1. Tl2TeCl2Br4 [C2/m]: r2SCAN+rVV10 conventional cell volume 554.5 Å³, number of atoms in the cell 18, volume per atom 30.80 Å³
2. 2H-SnS₂: optB88-vdW unit cell volume (Z = 1) 70.50 Å³, volume per atom 23.50 Å³
3. In2Ga3AlSb6 [Cm]: r2SCAN conventional cell volume (Z = 2) 743.3 Å³
4. rhombohedral YLu₃O₆ [R3]: PBEsol unit cell volume (hexagonal axes, 30 atoms) 408.7 Å³, volume per atom 13.62 Å³
5. chalcopyrite CuGaSe₂: r2SCAN+D3(BJ)-ATM unit cell volume (Z = 4) 344.8 Å³
6. tetragonal BaIrGe₃ [I4mm]: vdW-DF-C09 conventional cell volume (10 atoms) 212.8 Å³
7. cubic CuIn₄ [Pm3̄m]: rev-vdW-DF2 cell volume (Z = 1) 132.8 Å³, volume per atom 26.56 Å³
8. tetragonal BaCaH₂N₂ [I4₁md]: TPSS unit-cell volume (24 atoms) 354.7 Å³
9. trigonal Cs₃Pd₆In₂Sn₄ [P3̄m1]: r2SCAN+rVV10 unit cell volume 504.9 Å³, number of atoms in the cell 15
10. NbV2MoB4 [Amm2]: PBEsol unit cell volume (16 atoms) 156.9 Å³
11. hexagonal Zr₅TaC₂N₄ [P6̄m2]: PET-OMAD-S (machine-learned potential) cell volume V (Z = 1) 141.7 Å³
12. orthorhombic CeNiGa₂ [Cmmm]: r2SCAN cell volume V (Z = 4) 300.8 Å³